First-principles data

AgAlSe2 [P-4m2, No. 115] / r2SCAN+rVV10 and r2SCAN / electron Fröhlich coupling constant: 0.341 / electron-polaron binding energy E_b: 12 meV / polaron mass for electrons: 0.17 m₀ / hole Fröhlich parameter α_h: 0.793 / hole polaron stabilization energy: 28 meV / polaronic hole mass: 1.1 m₀
chalcopyrite LiInTe2 [I-42d, No. 122] / r2SCAN+rVV10 and r2SCAN / electron Fröhlich coupling constant: 0.570 / electron-polaron binding energy E_b: 13 meV / polaron mass for electrons: 0.27 m₀ / hole Fröhlich parameter α_h: 0.813 / hole polaron stabilization energy: 19 meV / polaronic hole mass: 0.55 m₀
TlAs2O6 [P-31m] / r2SCAN / electron Fröhlich coupling constant: 1.64 / electron-polaron binding energy E_b: 77 meV / polaron mass for electrons: 0.39 m₀ / hole Fröhlich parameter α_h: 3.84 / hole polaron stabilization energy: 190 meV / average LO phonon energy: 45 meV
Cd2P2Se6 [R-3, No. 148] / r2SCAN+rVV10 and r2SCAN / electron Fröhlich coupling constant: 0.707 / electron-polaron binding energy E_b: 13 meV / polaron mass for electrons: 0.24 m₀
KPrS2 [R-3m, No. 166] / r2SCAN+rVV10 and r2SCAN / electron Fröhlich coupling constant: 2.05 / electron-polaron binding energy E_b: 74 meV / polaron mass for electrons: 0.86 m₀ / hole Fröhlich parameter α_h: 2.47 / hole polaron stabilization energy: 90 meV / polaronic hole mass: 1.5 m₀
hexagonal Ho(OH)3 / r2SCAN / electron Fröhlich coupling constant: 2.88 / electron-polaron binding energy E_b: 185 meV / polaron mass for electrons: 1.0 m₀ / hole Fröhlich parameter α_h: 4.25 / hole polaron stabilization energy: 275 meV / average LO phonon energy: 62 meV
Ba3Al2N4 [Pnna, No. 52] / r2SCAN / electron Fröhlich coupling constant: 2.04 / electron-polaron binding energy E_b: 80 meV / polaron mass for electrons: 0.85 m₀ / average LO phonon energy: 38 meV
WO3 [P21/c, No. 14] / r2SCAN / electron Fröhlich coupling constant: 2.08 / electron-polaron binding energy E_b: 177 meV / hole Fröhlich parameter α_h: 3.95 / hole polaron stabilization energy: 346 meV / average LO phonon energy: 84 meV